Computed values

Within r2SCAN+rVV10, Zn₃AsIBr₂ [Pm, monoclinic] is found to have an I 5p orbital occupancy per atom of 5.5, an I 5p-band center vs. VBM (occupied states) of -2.91 eV, a Br 4p orbital occupancy per atom of 5.6 and a Br 4p-band center vs. VBM (occupied states) of -3.41 eV. Within r2SCAN+U, TlBa2PuO6 [C2/m] is found to have a mean Bader effective charge Q_B of Tl of 0.78 e, a mean Bader effective charge Q_B of Ba of 1.62 e, a mean Bader effective charge Q_B of Pu of 2.69 e and a mean Bader effective charge Q_B of O of -1.12 e. Pt₂Ag₂Au₃ [C2/m, monoclinic] was studied in DFT-r2SCAN, where its imaginary part of the interband dielectric function at 0.5 eV equals 70, its imaginary part of the interband dielectric function at 0.75 eV equals 37, its imaginary part of the interband dielectric function at 1 eV equals 28, its imaginary part of the interband dielectric function at 1.25 eV equals 24, its imaginary part of the interband dielectric function at 1.5 eV equals 23 and its imaginary part of the interband dielectric function at 2 eV equals 18. Within DFT-r2SCAN, KScSiS₄ [P2₁, monoclinic] is found to have a m_e* along b of 1.3 mₑ, an effective electron mass at 6° to the a direction of 2.7 mₑ and an electron effective mass at 6° from c* of 22 mₑ. Within r2SCAN+rVV10, Na₂Tl₃GaI₆ [C2/m, monoclinic] is found to have a V_zz at the Na nucleus of 0.08 ×10²¹ V/m², a Na quadrupolar asymmetry parameter η_Q of 0.45, a magnitude of the Na quadrupole coupling constant of 0.201 MHz, a highest nuclear quadrupole resonance frequency of sodium of 0.104 MHz, a V_zz at the Ga nucleus of 0.45 ×10²¹ V/m² and a Ga quadrupolar asymmetry parameter η_Q of 0.15. A Hᵢ center in monoclinic Sr₂CaWO₆ (at the chemical potential limit most favorable to the defect) was studied in r2SCAN with HSE06 band edges (remark: further charges may be stable), where its E_form (E_F at midgap) equals 0.28 eV. Sr₄MgAsP₇ [Cm, monoclinic] was studied in PET-OMAD-S (machine-learned potential), where its formation enthalpy equals -0.80 eV atom⁻¹. Within revTPSS, a neutral Te vacancy in Mg2CdTeO6 [R3] (40-atom cell) is found to have a calculated widest DOS gap near the Fermi level E_F of 1.207 eV and a calculated energy separation between the highest filled and lowest empty states of 0.406 eV. barium nickel fluoride (BaNiF₄) [Cmc2₁, orthorhombic] was studied in PBEsol+U, where its maximum local spin moment equals 1.872 μ_B. As measured, it has an ordered moment of 2 μB (for Ni, approximate, moments along b). Within DFT-HSE06, Fe(SO₄)₂ [C2/m, monoclinic] is found to have a calculated bandgap of 0.00 eV. Within DFT-r2SCAN, ScTa₃O₆(101̄1) [R3̄, rhombohedral] is found to have a work function φ of 4.05 eV. Within revPBE, perovskite rubidium manganese fluoride is found to have a formation enthalpy of -2.49 eV atom⁻¹.